| compound | theory | CBM of Mg0.1875Zn0.8125O relative to Cd0.0625Zn0.9375O [eV] | calculated bandgap of Cd0.0625Zn0.9375O [eV] | calculated bandgap of Mg0.1875Zn0.8125O [eV] |
|---|---|---|---|---|
| Cd0.0625Zn0.9375O–Mg0.1875Zn0.8125O heterointerface, pseudomorphic on GaN(0001) | HSE06 with spin–orbit coupling | 0.427 | 2.264 | 2.844 |